Computed values

At the r2SCAN level, Ni5Sn2 (P4/mmm) shows a unit cell volume (7 atoms) of 97.47 Å³ and a volume per atom of 13.92 Å³.

At the SevenNet-l3i5+D3(BJ) (machine-learned potential) level, InGaAlP2As (Cm) shows a unit cell volume (Z = 4) of 543.2 Å³.

According to r2SCAN+rVV10, KIBrCl (C2/m) has a cell volume (Z = 4) of 564.2 Å³ and a volume per atom of 35.26 Å³.

At the r2SCAN level, CoMoCr₂ (Fm3̄m) (remark: doubtful) shows a cell volume V (Z = 4) of 201.4 Å³.

According to r2SCAN, Hg₂GeSe₄ (I4̄) has a unit cell volume (Z = 2) of 381.5 Å³.

At the PBE level, In₂Mo₃O₁₂ (indium molybdate) (R3) shows a unit cell volume (hexagonal axes, Z = 3) of 1079 Å³ and a volume per atom of 21.16 Å³.

At the PBEsol level, InPd₃NiGd (R3m) shows a volume of the unit cell (hexagonal axes) of 301.5 Å³ and a number of atoms in the cell of 18.

At the r2SCAN level, SnAl₃Ga₂Sr₅ (P6̄m2) shows a volume of the conventional unit cell (Z = 1) of 308.4 Å³.

At the r2SCAN+rVV10 level, Tl₃PS₄ (thallium tetrathiophosphate) (C2/m) shows a volume of the unit cell (Z = 4) of 825.9 Å³.

According to r2SCAN, NbTiSi₄ (Amm2) has a volume of the conventional unit cell (Z = 2) of 174.2 Å³ and a volume per atom of 14.52 Å³.

At the r2SCAN level, AgFeLa₃ (C2/m) shows a unit-cell volume (Z = 4) of 589.0 Å³ and a volume per atom of 29.45 Å³.

According to r2SCAN, Al₄Mg₂Te₃S₅ (P1) has a cell volume (14 atoms) of 365.4 Å³.

At the vdW-DF-C09 level, InGa₃PBi₃ (Pmm2) shows a cell volume of 243.3 Å³ and a number of atoms in the cell of 8.

At the r2SCAN level, AgTaO2(TeO3) (C2/m) shows a unit-cell volume of 476.5 Å³ and a number of formula units Z of 4.

At the CHGNet 0.3.0 (machine-learned potential) level, fluorite-type cobalt disilicide (Fm3̄m) shows a volume of the unit cell (Z = 4) of 154.3 Å³ and a volume per atom of 12.86 Å³.

At the PBEsol level, Ni₄V₃Ta (Pmm2) shows a unit cell volume of 98.24 Å³ and a number of atoms in the cell of 8.

At the PBE level, Zr₂CN (P4/mmm) shows a volume of the conventional unit cell (4 atoms) of 50.87 Å³ and a volume per atom of 12.72 Å³.

According to MACE-MPA-0 (machine-learned potential), W₃TeO₁₂ (Pmmm) has a unit-cell volume of 228.8 Å³, a number of formula units Z of 1 and a volume per atom of 14.30 Å³.

At the PBEsol level, HfTa₅C₃Si₃ (Cm) shows a unit cell volume (Z = 2) of 334.3 Å³.

At the LDA level, Nb₃TaP₄ (C2) shows a conventional cell volume of 244.9 Å³ and a number of formula units Z of 2.

According to HSE06, Zn₂ThAcSiAsO₂ (P4mm) has a unit cell volume (8 atoms) of 148.7 Å³.

At the r2SCAN level, TiLi₂N₂ (Ibca) shows a unit-cell volume (80 atoms) of 862.4 Å³.

According to HSE06, MgSrLiSiN₃ (C2/m) has a cell volume (Z = 4) of 344.6 Å³ and a volume per atom of 12.31 Å³.

At the PET-OMat-S+D3(BJ) (machine-learned potential) level, Mn₂Cu₂NiO₆ (R3) shows a unit cell volume (hexagonal axes, Z = 3) of 334.5 Å³ and a volume per atom of 10.14 Å³.

According to r2SCAN+rVV10, GaBi₃Te₆ (P31m) has a volume of the conventional unit cell (Z = 2) of 689.0 Å³ and a volume per atom of 34.45 Å³.

At the PBE level, Nb (niobium) (Im3̄m) shows a unit-cell volume (2 atoms) of 36.05 Å³ and a volume per atom of 18.03 Å³.

At the PET-OMat-S (machine-learned potential) level, Ni₆Ti₂B (Fm3̄m) shows a unit cell volume (36 atoms) of 407.8 Å³ and a volume per atom of 11.33 Å³.

At the GFN1-xTB (tight binding) level, Ru (ruthenium) (Fm3̄m) shows a volume of the unit cell of 56.23 Å³ and a number of atoms in the cell of 4.

At the HSE06 level, ScLa₂Cl₉ (P6₃) shows a unit-cell volume of 801.4 Å³ and a number of formula units Z of 2.

At the r2SCAN level, Bi₂Mn₃Ra₂O₂ (I4/mmm) shows a unit cell volume of 432.7 Å³, a number of formula units Z of 2 and a volume per atom of 24.04 Å³.

At the PBE level, Mg3ZnO4 (Cmmm) shows a unit-cell volume of 156.0 Å³ and a number of formula units Z of 2.

According to SevenNet-l3i5 (machine-learned potential), R-phase bismuth ferrite has a cell volume (hexagonal axes) of 388.1 Å³ and a number of formula units Z of 6.